trigonal HfZrSe4 (P-3m1, no. 164), (0001) plane strained biaxially by +2%, remaining dimensions unchanged; PBE+D3(BJ); softest optical mode frequency at q = 0 (negative if unstable): 24.22 1/cm
cubic TaWMoAl (F-43m, no. 216); PBEsol; softest optical mode frequency at q = 0 (negative if unstable): 104.9 1/cm